r2SCAN+rVV10 gives the titanium tungsten oxide Ti13W2O32 in Fmmm, no. 69 a unit-cell volume of 2000 Å³ and a number of atoms in the cell of 188.

optB88-vdW predicts that CoZn5 in R32 has a conventional cell volume (hexagonal axes, 18 atoms) of 235.8 Å³.

DFT-r2SCAN gives GeZnO2 in P3m1, no. 156 a cell volume V (Z = 3) of 183.1 Å³.

DFT (LDA) gives Pb3Ge4S3Se4 in R3m, no. 160 a unit cell volume (hexagonal axes, 42 atoms) of 954.0 Å³ and a volume per atom of 22.71 Å³.

PET-OMat-S (machine-learned potential) predicts that A15 GaMo3 in Pm-3n, no. 223 has a cell volume V of 121.9 Å³, a number of atoms in the cell of 8 and a volume per atom of 15.24 Å³.

r2SCAN+rVV10 predicts that In2SiSe5 in P21/c has a unit cell volume (Z = 4) of 919.0 Å³ and a volume per atom of 28.72 Å³.

DFT-PBE gives the Sc-Pt compound ScPt in P6_3/mmc, no. 194 a volume of the unit cell of 81.28 Å³ and a number of formula units Z of 2.

rev-vdW-DF2 gives Pt3Se4 in R-3m a volume of the conventional unit cell (hexagonal axes, 21 atoms) of 422.3 Å³.

DFT-r2SCAN gives La2W4PbSiGe2C2 in I4mm a volume of the conventional unit cell of 423.0 Å³ and a number of atoms in the cell of 24.

PET-OMat-S (machine-learned potential) predicts that the potassium sodium scandium fluoride K2NaScF6 in I4/m, no. 87 has a unit-cell volume of 316.8 Å³ and a number of formula units Z of 2.

r2SCAN+SOC gives the yttrium hafnium phosphide Y2HfP3 in P-3m1, no. 164 a volume of the conventional unit cell of 125.5 Å³ and a number of atoms in the cell of 6.

vdW-DF-cx predicts that the tin niobium molybdenum selenide SnNbMoSe6 in P3m1, no. 156 has a cell volume (Z = 1) of 204.7 Å³.

DFT-HSE06 gives the beryllium cadmium selenide Be2CdSe3 in Cc, no. 9 a unit cell volume of 488.5 Å³, a number of atoms in the cell of 24 and a volume per atom of 20.35 Å³.

PBE+D3(BJ) predicts that ZrHfS2TeSe in Pm, no. 6 has a volume of the conventional unit cell of 295.5 Å³ and a number of formula units Z of 2.

DFT-PBEsol gives the Ni-Pd-In-Bi compound Ni2Pd2In5Bi in P3m1, no. 156 a unit cell volume (10 atoms) of 193.0 Å³.

DFT-PBEsol predicts that chalcopyrite AlCuTe2 has a unit-cell volume of 430.5 Å³, a number of formula units Z of 4 and a volume per atom of 26.91 Å³.

DFT-r2SCAN predicts that the barium cadmium germanide Ba2CdGe3 in C2/m, no. 12 has a conventional cell volume of 699.8 Å³ and a number of atoms in the cell of 24.

DFT-r2SCAN predicts that the scandium aluminum nitride Sc3AlN4 in R-3m, no. 166 has a cell volume (hexagonal axes) of 255.8 Å³, a number of atoms in the cell of 24 and a volume per atom of 10.66 Å³.

MACE-MPA-0 (machine-learned potential) gives the lutetium tantalum oxide LuTaO4 in P2/c, no. 13 a unit cell volume (12 atoms) of 151.5 Å³.

DFT-r2SCAN predicts that the calcium silver germanide Ca2AgGe2 in C2/m, no. 12 has a cell volume of 458.0 Å³ and a number of formula units Z of 4.

DFT-r2SCAN predicts that the Ta-Fe-Pd compound TaFe4Pd in F-43m, no. 216 has a unit cell volume of 314.4 Å³, a number of formula units Z of 4 and a volume per atom of 13.10 Å³.

DFT-PBE gives ZnSnSeTe in R3m, no. 160 a volume of the unit cell (hexagonal axes, Z = 3) of 343.4 Å³.

BLYP predicts that the Mo-Ir compound MoIr3 in Pm-3m, no. 221 has a unit-cell volume of 61.44 Å³ and a number of atoms in the cell of 4.

DFT-PBEsol gives the La-Au compound LaAu in Cmcm, no. 63 a unit-cell volume of 212.9 Å³ and a number of atoms in the cell of 8.